First-principles data

Formula; Symmetry; Case; Functional; Remark; Result
monoclinic MgSO4·H2O; C2/c; positive charge carriers (holes); r2SCAN with spin–orbit coupling; The holes are so heavy that they may hop rather than move in bands, which the calculation assumes; "thermopower at room temperature for a doping level of 1e+18 cm⁻³ 724 uV/K; thermopower at room temperature for a doping level of 1e+19 cm⁻³ 526 uV/K; thermopower at room temperature for a doping level of 1e+20 cm⁻³ 331 uV/K; thermopower at room temperature for a doping level of 1e+21 cm⁻³ 159 uV/K"
hexagonal AuDyGe; P6_3mc; positive charge carriers (holes); r2SCAN with spin–orbit coupling; The undoped crystal's own electrons and holes change the coefficient by 10 μV/K or more up to 10²⁰ per cm³ at 300 K, up to 10²⁰ at 600 K and up to 10²⁰ at 900 K, and the second set's often at heavier doping and lower temperature too. Those values, of which some even have their sign reversed, hang on the overlap, and on giving electrons and holes the same relaxation time. r2SCAN can close a real gap. In the DFT code and without spin-orbit coupling, HSE06 gives these bands no gap; "thermopower at room temperature for a doping level of 1e+18 cm⁻³ -33 uV/K; thermopower at room temperature for a doping level of 1e+19 cm⁻³ -31 uV/K; thermopower at room temperature for a doping level of 1e+20 cm⁻³ -13 uV/K; thermopower at room temperature for a doping level of 1e+21 cm⁻³ 16 uV/K"
hexagonal SnAuY; P6_3mc; positive charge carriers (holes); HSE06 with spin–orbit coupling; -; "thermopower at room temperature for a doping level of 1e+18 cm⁻³ -15 uV/K; thermopower at room temperature for a doping level of 1e+19 cm⁻³ -15 uV/K; thermopower at room temperature for a doping level of 1e+20 cm⁻³ -11 uV/K; thermopower at room temperature for a doping level of 1e+21 cm⁻³ 2 uV/K"
trigonal Ba3P6O6N8; P-3; electrons as charge carriers; r2SCAN with spin–orbit coupling; -; "thermopower at room temperature for a doping level of 1e+18 cm⁻³ -616 uV/K; thermopower at room temperature for a doping level of 1e+19 cm⁻³ -419 uV/K; thermopower at room temperature for a doping level of 1e+20 cm⁻³ -235 uV/K; thermopower at room temperature for a doping level of 1e+21 cm⁻³ -85 uV/K"
hexagonal ordered BaAgSb0.5P0.5; P-6m2; electrons as charge carriers; r2SCAN with spin–orbit coupling; The undoped crystal's own electrons and holes change the coefficient by 10 μV/K or more up to 10¹⁸ per cm³ at 300 K, up to 10²⁰ at 600 K and up to 10²⁰ at 900 K, and the second set's often at heavier doping and lower temperature too. Those values, of which some even have their sign reversed, hang on the gap, and on giving electrons and holes the same relaxation time. r2SCAN usually makes a gap too narrow. HSE06 gives these bands a gap of 0.38 eV; "thermopower at room temperature for a doping level of 1e+18 cm⁻³ -169 uV/K; thermopower at room temperature for a doping level of 1e+19 cm⁻³ -308 uV/K; thermopower at room temperature for a doping level of 1e+20 cm⁻³ -144 uV/K; thermopower at room temperature for a doping level of 1e+21 cm⁻³ -60 uV/K"
cubic ZrCdF6; Fm-3m; positive charge carriers (holes); r2SCAN with spin–orbit coupling; -; "thermopower at room temperature for a doping level of 1e+18 cm⁻³ 755 uV/K; thermopower at room temperature for a doping level of 1e+19 cm⁻³ 556 uV/K; thermopower at room temperature for a doping level of 1e+20 cm⁻³ 358 uV/K; thermopower at room temperature for a doping level of 1e+21 cm⁻³ 162 uV/K"
PdGeS3; C2/m; electrons; r2SCAN with spin–orbit coupling; -; "thermopower at room temperature for a doping level of 1e+18 cm⁻³ -500 uV/K; thermopower at room temperature for a doping level of 1e+19 cm⁻³ -305 uV/K; thermopower at room temperature for a doping level of 1e+20 cm⁻³ -136 uV/K; thermopower at room temperature for a doping level of 1e+21 cm⁻³ -54 uV/K"
BaAgGaF6; P312; holes; r2SCAN with spin–orbit coupling; The holes are so heavy that they may hop rather than move in bands, which the calculation assumes; "thermopower at room temperature for a doping level of 1e+18 cm⁻³ 831 uV/K; thermopower at room temperature for a doping level of 1e+19 cm⁻³ 632 uV/K; thermopower at room temperature for a doping level of 1e+20 cm⁻³ 434 uV/K; thermopower at room temperature for a doping level of 1e+21 cm⁻³ 234 uV/K"
rhombohedral GeAs2Se4; R-3m; positive charge carriers (holes); HSE06 with spin–orbit coupling; -; "thermopower at room temperature for a doping level of 1e+18 cm⁻³ 577 uV/K; thermopower at room temperature for a doping level of 1e+19 cm⁻³ 380 uV/K; thermopower at room temperature for a doping level of 1e+20 cm⁻³ 198 uV/K; thermopower at room temperature for a doping level of 1e+21 cm⁻³ 67 uV/K"
InTlS2-III; -; positive charge carriers (holes); HSE06 with spin–orbit coupling; -; "thermopower at room temperature for a doping level of 1e+18 cm⁻³ 476 uV/K; thermopower at room temperature for a doping level of 1e+19 cm⁻³ 279 uV/K; thermopower at room temperature for a doping level of 1e+20 cm⁻³ 100 uV/K"
InSbTe3; R3m; electrons; HSE06 with spin–orbit coupling; -; "thermopower at room temperature for a doping level of 1e+18 cm⁻³ -215 uV/K; thermopower at room temperature for a doping level of 1e+19 cm⁻³ -267 uV/K; thermopower at room temperature for a doping level of 1e+20 cm⁻³ -122 uV/K; thermopower at room temperature for a doping level of 1e+21 cm⁻³ -40 uV/K"
triclinic WCu2O4; P-1; electrons as charge carriers; r2SCAN with spin–orbit coupling; The undoped crystal's own electrons and holes change the coefficient by 10 μV/K or more up to 10¹⁸ per cm³ at 900 K, and the second set's often at heavier doping and lower temperature too. Those values hang on the gap, and on giving electrons and holes the same relaxation time. r2SCAN usually makes a gap too narrow. HSE06 gives these bands a gap of 2.29 eV; "thermopower at room temperature for a doping level of 1e+18 cm⁻³ -698 uV/K; thermopower at room temperature for a doping level of 1e+19 cm⁻³ -500 uV/K; thermopower at room temperature for a doping level of 1e+20 cm⁻³ -304 uV/K; thermopower at room temperature for a doping level of 1e+21 cm⁻³ -127 uV/K"
CuBe2GaTe4; I-42m; electrons; r2SCAN with spin–orbit coupling; The undoped crystal's own electrons and holes change the coefficient by 10 μV/K or more up to 10¹⁸ per cm³ at 900 K, and the second set's often at heavier doping and lower temperature too. Those values hang on the gap, and on giving electrons and holes the same relaxation time. r2SCAN usually makes a gap too narrow. HSE06 gives these bands a gap of 1.37 eV; "thermopower at room temperature for a doping level of 1e+18 cm⁻³ -362 uV/K; thermopower at room temperature for a doping level of 1e+19 cm⁻³ -176 uV/K; thermopower at room temperature for a doping level of 1e+20 cm⁻³ -53 uV/K"
monoclinic Ca6Se5S; C2/m; positive charge carriers (holes); HSE06 with spin–orbit coupling; -; "thermopower at room temperature for a doping level of 1e+18 cm⁻³ 484 uV/K; thermopower at room temperature for a doping level of 1e+19 cm⁻³ 288 uV/K; thermopower at room temperature for a doping level of 1e+20 cm⁻³ 116 uV/K; thermopower at room temperature for a doping level of 1e+21 cm⁻³ 34 uV/K"
orthorhombic Zn2BaSb2; Pnma; positive charge carriers (holes); HSE06 with spin–orbit coupling; -; "thermopower at room temperature for a doping level of 1e+18 cm⁻³ -12 uV/K; thermopower at room temperature for a doping level of 1e+19 cm⁻³ 121 uV/K; thermopower at room temperature for a doping level of 1e+20 cm⁻³ 57 uV/K"
SrCaB5O9Cl·H2O; P1; holes; r2SCAN with spin–orbit coupling; -; "thermopower at room temperature for a doping level of 1e+18 cm⁻³ 708 uV/K; thermopower at room temperature for a doping level of 1e+19 cm⁻³ 510 uV/K; thermopower at room temperature for a doping level of 1e+20 cm⁻³ 312 uV/K; thermopower at room temperature for a doping level of 1e+21 cm⁻³ 122 uV/K"
orthorhombic NaOH; -; electrons as charge carriers; HSE06 with spin–orbit coupling; -; "thermopower at room temperature for a doping level of 1e+18 cm⁻³ -406 uV/K; thermopower at room temperature for a doping level of 1e+19 cm⁻³ -215 uV/K; thermopower at room temperature for a doping level of 1e+20 cm⁻³ -70 uV/K"
orthorhombic Cs2SiP2; Ibam; electrons as charge carriers; HSE06 with spin–orbit coupling; -; "thermopower at room temperature for a doping level of 1e+18 cm⁻³ -605 uV/K; thermopower at room temperature for a doping level of 1e+19 cm⁻³ -407 uV/K; thermopower at room temperature for a doping level of 1e+20 cm⁻³ -216 uV/K; thermopower at room temperature for a doping level of 1e+21 cm⁻³ -70 uV/K"
hexagonal Nb2Sr4O9; P6_3/m; electrons as charge carriers; r2SCAN with spin–orbit coupling; -; "thermopower at room temperature for a doping level of 1e+18 cm⁻³ -612 uV/K; thermopower at room temperature for a doping level of 1e+19 cm⁻³ -415 uV/K; thermopower at room temperature for a doping level of 1e+20 cm⁻³ -230 uV/K; thermopower at room temperature for a doping level of 1e+21 cm⁻³ -107 uV/K"
triclinic Ag2BaGeTe3S; P1; electrons as charge carriers; r2SCAN with spin–orbit coupling; The undoped crystal's own electrons and holes change the coefficient by 10 μV/K or more up to 10¹⁹ per cm³ at 600 K and up to 10¹⁹ at 900 K, and the second set's often at heavier doping and lower temperature too. Those values hang on the gap, and on giving electrons and holes the same relaxation time. r2SCAN usually makes a gap too narrow. HSE06 gives these bands a gap of 0.65 eV; "thermopower at room temperature for a doping level of 1e+18 cm⁻³ -394 uV/K; thermopower at room temperature for a doping level of 1e+19 cm⁻³ -207 uV/K; thermopower at room temperature for a doping level of 1e+20 cm⁻³ -63 uV/K; thermopower at room temperature for a doping level of 1e+21 cm⁻³ -33 uV/K"
orthorhombic In5S5Br; Pmn2_1; positive charge carriers (holes); r2SCAN with spin–orbit coupling; -; "thermopower at room temperature for a doping level of 1e+18 cm⁻³ 510 uV/K; thermopower at room temperature for a doping level of 1e+19 cm⁻³ 314 uV/K; thermopower at room temperature for a doping level of 1e+20 cm⁻³ 133 uV/K"
tetragonal Bi4Ba8H2O; I4/mmm; positive charge carriers (holes); r2SCAN with spin–orbit coupling; The undoped crystal's own electrons and holes change the coefficient by 10 μV/K or more up to 10¹⁸ per cm³ at 600 K and up to 10¹⁹ at 900 K, and the second set's often at heavier doping and lower temperature too. Those values hang on the gap, and on giving electrons and holes the same relaxation time. r2SCAN usually makes a gap too narrow; "thermopower at room temperature for a doping level of 1e+18 cm⁻³ 344 uV/K; thermopower at room temperature for a doping level of 1e+19 cm⁻³ 161 uV/K; thermopower at room temperature for a doping level of 1e+20 cm⁻³ 53 uV/K"
monoclinic BaAs2F8; C2/m; electrons as charge carriers; HSE06 with spin–orbit coupling; -; "thermopower at room temperature for a doping level of 1e+18 cm⁻³ -629 uV/K; thermopower at room temperature for a doping level of 1e+19 cm⁻³ -431 uV/K; thermopower at room temperature for a doping level of 1e+20 cm⁻³ -239 uV/K; thermopower at room temperature for a doping level of 1e+21 cm⁻³ -77 uV/K"
monoclinic Y2GeO5; P2_1/c; electrons as charge carriers; HSE06 with spin–orbit coupling; -; "thermopower at room temperature for a doping level of 1e+18 cm⁻³ -399 uV/K; thermopower at room temperature for a doping level of 1e+19 cm⁻³ -209 uV/K; thermopower at room temperature for a doping level of 1e+20 cm⁻³ -67 uV/K"
orthorhombic NiBaO2; Cmcm; electrons as charge carriers; r2SCAN+U with spin–orbit coupling; -; "thermopower at room temperature for a doping level of 1e+18 cm⁻³ -614 uV/K; thermopower at room temperature for a doping level of 1e+19 cm⁻³ -419 uV/K; thermopower at room temperature for a doping level of 1e+20 cm⁻³ -253 uV/K; thermopower at room temperature for a doping level of 1e+21 cm⁻³ -149 uV/K"
tetragonal BeCu2GeS4; I-42m; positive charge carriers (holes); r2SCAN with spin–orbit coupling; The undoped crystal's own electrons and holes change the coefficient by 10 μV/K or more up to 10¹⁸ per cm³ at 600 K and up to 10¹⁹ at 900 K, and the second set's often at heavier doping and lower temperature too. Those values, of which some even have their sign reversed, hang on the gap, and on giving electrons and holes the same relaxation time. r2SCAN usually makes a gap too narrow. HSE06 gives these bands a gap of 1.53 eV; "thermopower at room temperature for a doping level of 1e+18 cm⁻³ 542 uV/K; thermopower at room temperature for a doping level of 1e+19 cm⁻³ 346 uV/K; thermopower at room temperature for a doping level of 1e+20 cm⁻³ 165 uV/K; thermopower at room temperature for a doping level of 1e+21 cm⁻³ 54 uV/K"
BaAlTaO5; C2/c; holes; HSE06 with spin–orbit coupling; -; "thermopower at room temperature for a doping level of 1e+18 cm⁻³ 700 uV/K; thermopower at room temperature for a doping level of 1e+19 cm⁻³ 502 uV/K; thermopower at room temperature for a doping level of 1e+20 cm⁻³ 308 uV/K; thermopower at room temperature for a doping level of 1e+21 cm⁻³ 133 uV/K"
tetragonal ZnBa2Ge2OS6; P-42_1m; positive charge carriers (holes); r2SCAN with spin–orbit coupling; -; "thermopower at room temperature for a doping level of 1e+18 cm⁻³ 718 uV/K; thermopower at room temperature for a doping level of 1e+19 cm⁻³ 520 uV/K; thermopower at room temperature for a doping level of 1e+20 cm⁻³ 323 uV/K; thermopower at room temperature for a doping level of 1e+21 cm⁻³ 130 uV/K"
AgAl5Te8; P-42m; holes; r2SCAN with spin–orbit coupling; The undoped crystal's own electrons and holes change the coefficient by 10 μV/K or more up to 10¹⁸ per cm³ at 900 K, and the second set's often at heavier doping and lower temperature too. Those values hang on the gap, and on giving electrons and holes the same relaxation time. r2SCAN usually makes a gap too narrow. HSE06 gives these bands a gap of 1.63 eV; "thermopower at room temperature for a doping level of 1e+18 cm⁻³ 622 uV/K; thermopower at room temperature for a doping level of 1e+19 cm⁻³ 423 uV/K; thermopower at room temperature for a doping level of 1e+20 cm⁻³ 227 uV/K; thermopower at room temperature for a doping level of 1e+21 cm⁻³ 64 uV/K"
triclinic ordered Cs0.5Li0.5NH2SO3; P-1; electrons as charge carriers; r2SCAN with spin–orbit coupling; -; "thermopower at room temperature for a doping level of 1e+18 cm⁻³ -412 uV/K; thermopower at room temperature for a doping level of 1e+19 cm⁻³ -220 uV/K; thermopower at room temperature for a doping level of 1e+20 cm⁻³ -72 uV/K"
orthorhombic Cu2SiSeS2; Imm2; electrons as charge carriers; r2SCAN with spin–orbit coupling; The undoped crystal's own electrons and holes change the coefficient by 10 μV/K or more up to 10¹⁸ per cm³ at 600 K and up to 10¹⁹ at 900 K, and the second set's often at heavier doping and lower temperature too. Those values hang on the gap, and on giving electrons and holes the same relaxation time. r2SCAN usually makes a gap too narrow. HSE06 gives these bands a gap of 1.26 eV; "thermopower at room temperature for a doping level of 1e+18 cm⁻³ -484 uV/K; thermopower at room temperature for a doping level of 1e+19 cm⁻³ -290 uV/K; thermopower at room temperature for a doping level of 1e+20 cm⁻³ -126 uV/K; thermopower at room temperature for a doping level of 1e+21 cm⁻³ -30 uV/K"
monoclinic Ga4Y2Sr6O15; C2; positive charge carriers (holes); HSE06 with spin–orbit coupling; The holes are so heavy that they may hop rather than move in bands, which the calculation assumes; "thermopower at room temperature for a doping level of 1e+18 cm⁻³ 742 uV/K; thermopower at room temperature for a doping level of 1e+19 cm⁻³ 544 uV/K; thermopower at room temperature for a doping level of 1e+20 cm⁻³ 348 uV/K; thermopower at room temperature for a doping level of 1e+21 cm⁻³ 166 uV/K"